Computed values

r²SCAN gives Bi2MgPdO6 in P21/c a phonon entropy Sph(50 K) of 20 J/(mol K), a phonon entropy Sph(100 K) of 62 J/(mol K), a phonon entropy Sph(200 K) of 149 J/(mol K), a phonon entropy Sph(298 K) of 222 J/(mol K), a phonon entropy Sph(600 K) of 376 J/(mol K) and a phonon entropy Sph(1000 K) of 499 J/(mol K).
r²SCAN predicts that Al4PdRu3 in #229 has a mean coefficient of linear thermal expansion at T = 300 K of 8.018 ppm/°C, a Gruneisen gamma at 300 K of 1.834, a heat capacity at constant pressure (300 K) of 182.00 J/(mol K) and a S at 298.15 K of 197.60 J/(mol K).
r²SCAN gives Sc3Au2Ga3 in P-62m an E_above_hull of 90 meV per atom, an E_coh of 4.12 eV atom⁻¹, a DOS(EF) of 0.47 per eV per atom, a bare linear specific-heat coefficient γb of 8.80 mJ/(mol K²), a crystal density of 8.09 g cm⁻³ and an E_form (SOC) of -0.706 eV atom⁻¹.
r²SCAN predicts that AuPtBa4 in #123 has an E_above_hull of 36 meV per atom, an E_coh of 3.49 eV atom⁻¹, a DOS(EF) of 0.54 per eV per atom, a bare linear specific-heat coefficient γb of 7.68 mJ/(mol K²), a crystal density of 6.62 g cm⁻³ and an E_form (SOC) of -0.596 eV atom⁻¹.
PBEsol+DMFT predicts that GaRu2Sc3 in #123 (-1% biaxial strain in the (001) plane) has an electronic specific heat coefficient Cel/T of 7.620 mJ/(mol K²).
r²SCAN predicts that Sc3S in Cmcm has a V(300 K) of 20.26 A^3/atom, a density ρ at T = 300 K of 3.42 g cm⁻³, a bulk modulus without zero-point or thermal effects of 73 GPa, a volumetric elastic modulus at 0 K of 71 GPa, a volumetric elastic modulus at 300 K of 69 GPa and a Cp(300 K) of 95.6 J/(mol K).
r²SCAN gives Mg16AgAl12 in Cm an E_above_hull of 6 meV per atom, an E_coh of 2.56 eV atom⁻¹, a DOS(EF) of 0.30 per eV per atom, a bare linear specific-heat coefficient γb of 20.3 mJ/(mol K²) and a crystal density of 2.41 g cm⁻³.
PET-OMAD-S (machine-learned potential) predicts that CsCl-type InNi has a mean coefficient of linear thermal expansion at T = 300 K of 19.48 ppm/°C, a Gruneisen gamma at 300 K of 2.739, a heat capacity at constant pressure (300 K) of 50.50 J/(mol K) and a S at 298.15 K of 79.16 J/(mol K).
r²SCAN predicts that FeSn2 with silver occupying 2 out of 8 iron sites and indium occupying 6 out of 16 tin sites has a relative formation volume ΔVf/V_elements of -9.67 %, a ΔfH of 0.0630 eV/atom and an energy above competing phases of 0.0740 eV/atom.
r2SCAN+rVV10 gives AgCN4H4 in #2 a phonon entropy Sph(50 K) of 23 J/(mol K), a phonon entropy Sph(100 K) of 58 J/(mol K), a phonon entropy Sph(200 K) of 114 J/(mol K), a phonon entropy Sph(298 K) of 156 J/(mol K), a phonon entropy Sph(600 K) of 254 J/(mol K) and a phonon entropy Sph(1000 K) of 346 J/(mol K).
r2SCAN+rVV10 predicts that Y5Si2Te2 in #64 has an E_above_hull of 38 meV per atom, an E_coh of 5.21 eV atom⁻¹, a DOS(EF) of 0.62 per eV per atom, a bare linear specific-heat coefficient γb of 13.14 mJ/(mol K²), a crystal density of 5.46 g cm⁻³ and an E_form (SOC) of -1.170 eV atom⁻¹.
r2SCAN, quasi-harmonic to first order, at constant pressure, with the electrons' part, if any predicts that AlCu2S3 in #9 has a heat capacity at constant pressure at 300 K (r2SCAN) of 135.6 J/(mol K).
PBEsol+DMFT gives TiWAl10 in P312 an electronic specific heat coefficient Cel/T of 16.16 mJ/(mol K²).
r²SCAN gives Pb2MgWO6 in Pnma a phonon entropy Sph(50 K) of 36 J/(mol K), a phonon entropy Sph(100 K) of 90 J/(mol K), a phonon entropy Sph(200 K) of 184 J/(mol K), a phonon entropy Sph(298 K) of 258 J/(mol K), a phonon entropy Sph(600 K) of 412 J/(mol K) and a phonon entropy Sph(1000 K) of 535 J/(mol K).
r2SCAN+rVV10 gives Sr4Ge2Bi5 in #10 an E_above_hull of 69 meV per atom, an E_coh of 3.29 eV atom⁻¹, a DOS(EF) of 0.41 per eV per atom, a bare linear specific-heat coefficient γb of 10.6 mJ/(mol K²), a crystal density of 7.23 g cm⁻³ and an E_form (SOC) of -0.696 eV atom⁻¹.
r²SCAN gives Y2Ir3ZnGa4 in P-4m2 an E_above_hull of 80 meV per atom, an E_coh of 4.96 eV atom⁻¹, a DOS(EF) of 0.48 per eV per atom, a bare linear specific-heat coefficient γb of 11.3 mJ/(mol K²), a crystal density of 10.22 g cm⁻³ and an E_form (SOC) of -0.704 eV atom⁻¹.